r2SCAN meta-GGA predicts that Ti3Mn4Sb (Im-3m) has a ρ of 6.68 g/cm³, a decomposition energy (negative if stable) of 109 meV per atom, a cohesive energy of 3.83 eV per atom and a density of states at the Fermi level of 0.95 per eV per atom.

r2SCAN meta-GGA predicts that Cs₂KNbF₆ (I4/mmm) has a ρ of 4.28 g/cm³, a decomposition energy (negative if stable) of 13 meV per atom and a cohesive energy of 4.45 eV per atom.